Simulation summary

Rb<sub>3</sub>ClBr<sub>2</sub> [P-3m1, No. 164] by evGW0@r2SCAN => calculated band gap 7.59 eV
LaRh3 [R-3m] by HSE06 => calculated band gap 0.00 eV [lab value: LaRh3 (CeNi3 type, P63/mmc): band gap 0 eV (a metal, no gap)]